Calculated properties

According to r²SCAN with HSE06 band edges, an O-site vacancy in cubic B6O13Zn4 [I-43m, cubic] (Wyckoff site 24g, x = 0.14, y = 0.14, z = 0.42) (remark: further charges may be stable) has an E(2+/0) - E_VBM of 3.63 eV and an E_CBM - E(2+/0) of 1.84 eV. At the r2SCAN level, monoclinic B2Na4O5 [C2/c, monoclinic] shows a first-neighbor distance r(B–O) of 1.36 Å and a first-neighbor distance r(Na–O) of 2.31 Å. At the r²SCAN+rVV10 level, Rh(111) on YAlO3(100) (orthorhombic perovskite structure) (remark: this method failed a lab check: a work of adhesion's change between two substrates) shows a W_sep of 1.54 J m-2, a work of adhesion (limited to the metal's work of cohesion) of 1.54 J m-2 and a contact angle θ of 115 °. According to r²SCAN+rVV10, SiSb4Te7 [P-3m1] (+1.2% biaxial strain in the (0001) plane) has a perpendicular strain ε_⊥ along the (0001) normal of -1.317 %. At the r2SCAN level, VNi5Zn4 [P4/mmm] shows a second-order elastic constant C11 of 284 GPa, a second-order elastic constant C12 of 95.9 GPa, a second-order elastic constant C13 of 160 GPa, a second-order elastic constant C33 of 220 GPa, a second-order elastic constant C44 of 123 GPa and a second-order elastic constant C66 of 58.3 GPa. According to r2SCAN, cubic Be2CsF5 [P4132, cubic] has a mean Bader atomic volume of cesium of 37.7 Å3, a mean Bader atomic volume of beryllium of 1.3 Å3 and a mean Bader atomic volume of fluorine of 16.5 Å3. According to r²SCAN+rVV10, glassy Si-Al-Ca-O-N (cation ratio Si:Al:Ca = 68:18:14, N/(N+O) = 0.25) (remark: a learned potential made the glass; this method failed its lab check; its conductivities tend to be low) has a 100 K thermal conductivity by the Allen-Feldman (AF) method of 0.457 W m⁻¹ K⁻¹, a 150 K thermal conductivity by the Allen-Feldman (AF) method of 0.677 W m⁻¹ K⁻¹, a 200 K thermal conductivity by the Allen-Feldman (AF) method of 0.836 W m⁻¹ K⁻¹, a 250 K thermal conductivity by the Allen-Feldman (AF) method of 0.951 W m⁻¹ K⁻¹, a 400 K thermal conductivity by the Allen-Feldman (AF) method of 1.15 W m⁻¹ K⁻¹ and a 500 K thermal conductivity by the Allen-Feldman (AF) method of 1.22 W m⁻¹ K⁻¹. According to r2SCAN, tetragonal AsFeTa4 [P4/mcc, tetragonal] has a magnetic moment of 0.03 μ_B/atom. According to r2SCAN, monoclinic Ba2NbO6Sr [P21/c, monoclinic] has a second-order elastic constant C11 of 161 GPa, a second-order elastic constant C12 of 94.9 GPa, a second-order elastic constant C13 of 71.9 GPa, a second-order elastic constant C22 of 141 GPa, a second-order elastic constant C23 of 55.3 GPa and a second-order elastic constant C33 of 177 GPa. At the r2SCAN level, TaCu2Al [P63/mmc] shows a N(E) within ~0.2 eV of E_F of 0.252 states/eV per atom. At the r2SCAN level, tetragonal ordered Ta0.5Nb0.5Ru2Pt [I4/mmm, tetragonal] shows a lattice constant a of 5.540 Å, a unit-cell edge length c of 7.694 Å, a density of 15.03 g/cc and an average nearest-neighbor distance ⟨d_NN⟩ of 2.745 Å. At the r2SCAN level, orthorhombic CoPdTa [Cmcm, orthorhombic] shows a L* value of 78, an a* (CIELAB colour) of 1, a yellowness (b*) of 0.00 and a chroma (C*_ab) of 1. According to HSE06, a substitutional N impurity next to a substitutional N impurity in diamond cubic Si [Fd-3m, cubic] has an E_bind (N_Si^0 + N_Si^0 → (N_Si-N_Si)^0, positive means attraction) of 2.67 eV. At the r2SCAN level, orthorhombic HN2P [P212121, orthorhombic] shows an electric field gradient (EFG) V_zz at phosphorus nuclei of -3.61 ×10²¹ V/m², an asymmetry parameter of the electric field gradient at P of 0.74, an electric field gradient (EFG) V_zz at hydrogen nuclei of 3.34 ×10²¹ V/m², an asymmetry parameter of the electric field gradient at H of 0.20, an absolute value of eQV_zz/h at the hydrogen nucleus of 0.231 MHz and a highest NQR transition frequency for H of 0.185 MHz. According to r²SCAN+rVV10, orthorhombic Ge2S3Sn [Pnma, orthorhombic] has a cell volume per atom of 22.2 Å³ per atom. According to r2SCAN, the a-SiO2/a-HfO2 interface with Sr–La oxide interlayer (cation ratio 75:25) (remark: a learned potential made the glass) has a ΔVt of -1.02 V, an increase in total thickness (Δd) of 2.64 Å and an energy per cation with respect to the bulk crystalline oxide of -0.942 eV.